DFT results

Task: estimate the r2SCAN result for Ba2MgAg7 (P-4m2).
Answer: ρ × λ (worst axis) 22.5 ×10⁻¹⁶ Ω m²

Task: estimate the r2SCAN result for BaNd₂CoS₅ (I4/mcm) (T/K = 300).
Answer: median mean free path of heat carriers 17 nm, median v_g (heat carriers) 2.4 km s⁻¹ and median τ_ph (heat carriers) 7.1 ps

Q: What does r2SCAN give for a Rb₂ZnH₄(010) slab (Pnma) (H-terminated, with Rb₂ZnH₂ beneath, from the bulk band edges)?
A: The surface EA is 0.61 eV.

Task: estimate the r2SCAN result for ScRuZn₅ (P4/mmm) (ε_biax = +1.2% in the (001) plane) (remark: doubtful).
Answer: first-shell Sc bond distance (max.) 3.105 Å

Task: estimate the r2SCAN result for Pt₂FeAl (Pmmm).
Answer: size of the spin moment per platinum atom with spin-orbit interaction included 0.18 μ_B and size of the spin moment per iron atom with spin-orbit interaction included 3.28 μ_B

Task: estimate the PBEsol result for CdPb4SeTe4 (Imm2).
Answer: VRH shear modulus G 22.98 GPa, Young's modulus (Voigt–Reuss–Hill average) 57.74 GPa, Poisson's ratio (Voigt–Reuss–Hill average) 0.256, v_L (polycrystal) 2.969 km s⁻¹ and transverse sound velocity v_t of the polycrystalline aggregate 1.699 km s⁻¹

Q: What does r2SCAN give for CaNi3Si2 (C2/m)?
A: The formation energy from the elements is -0.56 eV per atom.

Task: estimate the r2SCAN+rVV10 result for anatase-type TiO₂(001) with a Cu(111) overlayer.
Answer: interfacial separation 1.49 Å

Q: What does r2SCAN give for Hf₄Co₃Al₁₆ (P4/mmm)?
A: The unscreened plasma energy of the conduction electrons is 3.25 eV, the lowest bare plasma energy over all polarisations is 2.21 eV, the lowest bulk plasmon energy is 16.73 eV, the α_s (opaque sample) is 43 %, the light transmittance τ_v of a 10 nm layer is 22 % and the hyperbolic bandwidth is 0.00 eV.

Task: estimate the HSE06 result for LiIn₂VCl₅ (Cmc2₁).
Answer: maximum magnitude of the atomic-sphere moment μ(V) 2.52 μ_B

Task: estimate the r2SCAN result for BaSi₇N₁₀ (Pc).
Answer: refractive index n for polarisation along θ = 28° from z, φ = 0° from x 2.012, refractive index n_b (E ∥ b) 2.018 and refractive index n for polarisation along θ = 62° from z, φ = 180° from x 2.027

Q: What does r2SCAN+U give for V₃Si₂O₈ (Pc) (T/K = 600)?
A: The phonon frequency at 50% of cumulative κ_lat (grain size 100 nm) is 105 cm⁻¹ and the phonon frequency at 90% of cumulative κ_lat (grain size 100 nm) is 249 cm⁻¹.

Q: What does r2SCAN give for BaPt₂BiAs (P2₁/m)?
A: The interband ε_2 at 0.5 eV is 50, the interband ε_2 at 0.75 eV is 40, the interband ε_2 at 1 eV is 32, the interband ε_2 at 1.25 eV is 21, the interband ε_2 at 1.5 eV is 14 and the interband ε_2 at 2 eV is 11.

Q: What does r2SCAN give for Sr6YRh(BO3)6 (R-3)?
A: The ε(0) is 10.2.

Q: What does r2SCAN+rVV10 give for the cubic NaCl(100)/tetragonal SnO₂(100) interface, lattice match 2?
A: The interfacial work of separation is 0.356 J/m2, the shortest interfacial contact distance is 2.30 Å and the interface dipole potential is -1.17 eV.

As measured, Cu2O (Pn-3m) has a band gap of 2.02 eV.
Task: estimate the DD-r2SCANH with spin-orbit coupling result for dicopper oxide (Pn3̄m).
Answer: calculated E_gap 1.73 eV

Experiment gives CrPt3 (Pm-3m) an ordered moment of 2.22 μB (for Cr, 300 K, ordered alloy) and an ordered moment of 0.27 μB (Cu3Au type, for Pt, ordered state).
Task: estimate the r2SCAN0 result for Cu3Au-type CrPt₃.
Answer: spin magnetic moment μ_S on the chromium atom 3.37 μ_B and spin magnetic moment μ_S on the platinum atom 0.40 μ_B

Experimentally, ZnS (phase not stated) has an electronic permittivity of 5.17 and a refractive index of 2.356 (Ag-activated). Experimentally, ZnS (wurtzite, P63mc) has a size of the birefringence of 0.004 (single crystal, at 1400 nm).
Task: estimate the r2SCAN result for 8H-zinc(II) sulfide.
Answer: high-frequency dielectric constant 5.42, ionic permittivity 3.08, refractive index (RI) 2.33, birefringence magnitude 0.005, reflectance in the transparent region below the gap 0.159 and high-frequency polarizability α_∞ 5.57 Å³ per formula unit

Task: estimate the r2SCAN with HSE06 band edges result for cobalt replacing beryllium (Co_Be) in beryllia (P4₂/mnm).
Answer: emission FWHM at 300 K for hole capture in charge state -1 0.83 eV

Q: What does r2SCAN+U give for ZnCrRhO₄ (Imma) (T/K = 600)?
A: The κ_L is 21 W/(m·K), the κ_L (isotopically pure) is 21 W/(m·K), the polycrystalline lattice thermal conductivity (100 nm grain size) is 11 W/(m·K), the thermal diffusivity due to phonons is 5.9 mm²/s, the heat capacity at constant volume (C_v) is 3.57 MJ/(m³ K) and the anharmonic linewidth/frequency (heat-capacity-weighted, %) is 1.0.

Task: estimate the r2SCAN result for CaRh2Ge2 (I4/mmm).
Answer: plasma frequency 4.3 eV, rms Fermi velocity 0.70 ×10⁶ m/s, logarithmic moment ω_ln of the Eliashberg function 17 meV, λ-weighted rms phonon frequency √⟨ω²⟩ 20 meV, product λ⟨ω²⟩ of electron-phonon coupling strength and mean-square phonon energy 87 meV² and phonon energy at which the cumulative electron-phonon coupling λ(ω) reaches half its total 18 meV

Q: What does r2SCAN+rVV10 give for Pb₂HgI₄ (R3̄m)?
A: The distance to the convex hull is 57 meV atom⁻¹, the energy of cohesion is 2.39 eV per atom, the ρ_calc is 6.33 g/cm3 and the formation energy with SOC is -0.484 eV per atom.

Q: What does r2SCAN+rVV10 give for K₂PoCl₈ (C2/m)?
A: The mean Bader charge on potassium atoms is 0.88 e, the mean Bader charge on polonium atoms is 2.04 e and the mean Bader charge on chlorine atoms is -0.48 e.

Task: estimate the HSE06 + SOC result for mobile electrons in Hg₄BeSe₅ (I4̄).
Answer: thermopower at 900 K for a doping level of 1e+18 cm⁻³ -246 μV K⁻¹ and thermopower at 900 K for a doping level of 1e+19 cm⁻³ -133 μV K⁻¹

Q: What does r2SCAN give for LaIn₂BiTe₄ (P2/m) (ε_biax = +3.6% in the (001) plane)?
A: The wavenumber of the lowest-lying optical phonon at the Brillouin zone centre (negative if imaginary) is -34.47 cm⁻¹.

Task: estimate the r2SCAN result for MgTaNb2O3 (P4/mmm).
Answer: ρ_calc 8.79 g/cm3, energy above the convex hull of competing phases 513 meV atom⁻¹, energy of cohesion 6.06 eV per atom and total DOS at the Fermi energy 0.43 per eV per atom

Task: estimate the HSE06 + SOC result for 4H-tin(IV) selenide.
Answer: carrier concentration n = p in the undoped material at 600 K 6.2e+15 cm^-3 and carrier concentration n = p in the undoped material at 900 K 3.5e+17 cm^-3

Task: estimate the RPBE result for a Sc₂Hf₃N₄(101̄3) slab (P3̄m1) (remark: on (10−13), next to Hf, at a higher saddle than the lowest, with the bond at 1.85 Å).
Answer: DFT-RPBE transition state energy for dissociative chemisorption of CO -1.951 eV

Task: estimate the r2SCAN result for Ac₃O₄Br (Cmcm).
Answer: effective mass of electrons along the crystallographic a axis 0.34 m₀, electron effective mass along the c axis 0.36 m₀ and m_e*[010] 0.44 m₀

Q: What does r2SCAN+rVV10 give for NiMnTeS (R3m)?
A: The EFG tensor eigenvalue V_zz for Ni is -1.20 ×10²¹ V/m², the EFG asymmetry parameter η at the Ni site is 0.00, the absolute value of eQV_zz/h at the nickel nucleus is 4.70 MHz, the highest Ni NQR frequency is 2.35 MHz, the EFG tensor eigenvalue V_zz for Mn is 3.84 ×10²¹ V/m² and the EFG asymmetry parameter η at the Mn site is 0.00.

Task: estimate the r2SCAN result for YHfZn₄ (P4/mmm).
Answer: volume 17.7 Å^3/atom

Task: estimate the r2SCAN result for NaLi₂Cu₂O₄ (C2/m).
Answer: elastic stiffness C44 32.9 GPa, elastic stiffness C55 34.0 GPa, elastic stiffness C66 61.9 GPa, elastic stiffness C15 -34.2 GPa, elastic stiffness C25 -15.4 GPa and elastic stiffness C35 -13.3 GPa